Calculated properties

According to PET-OMat-S (machine-learned potential), CrTaF6 (space group Fm-3m) has a unit cell volume of 559.8 Å³ and a number of atoms in the cell of 32.
According to r²SCAN, tetragonal USbN (space group P4/nmm, No. 129) has a cell volume of 117.2 Å³ and a number of formula units Z of 2.
According to DFT-LDA, trigonal Ge$_3$STe$_5$ (space group P3m1, No. 156) has a unit cell volume (Z = 1) of 228.6 Å³ and a volume per atom of 25.40 Å³.
At the GGA-PBE level, orthorhombic Hf$_2$ZrC$_3$ (space group Cmmm, No. 65) shows a unit-cell volume (24 atoms) of 305.1 Å³ and a volume per atom of 12.71 Å³.
According to r²SCAN+rVV10, rhombohedral CoF$_3$ (space group R-3c, No. 167) has a unit cell volume (hexagonal axes) of 270.6 Å³ and a number of atoms in the cell of 24.
At the r²SCAN level, AuCuSb (space group P213) shows a unit cell volume (12 atoms) of 233.0 Å³.
At the r²SCAN level, SrNi3Ge2 (space group P63/mmc) shows a unit cell volume (12 atoms) of 198.8 Å³.
At the r²SCAN level, rhombohedral Zr$_2$Hf$_3$Ir (space group R-3m, No. 166) shows a unit cell volume (hexagonal axes) of 382.7 Å³ and a number of atoms in the cell of 18.
According to PET-OMAD-S (machine-learned potential), orthorhombic MgCdTe$_2$ (space group Pmc2$_1$, No. 26) has a conventional cell volume (8 atoms) of 270.4 Å³.
According to PET-OMat-S (machine-learned potential), Y$_2$C electride (space group R-3m, No. 166) has a volume of the conventional unit cell (hexagonal axes, 9 atoms) of 206.2 Å³ and a volume per atom of 22.92 Å³.
At the r²SCANh level, alpha-Sm (space group R-3m) shows a unit cell volume (hexagonal axes) of 317.1 Å³ and a number of atoms in the cell of 9.
At the r²SCAN level, orthorhombic CsZnSbTeSe$_2$ (space group Cmc2$_1$, No. 36) shows a unit-cell volume (Z = 4) of 789.6 Å³.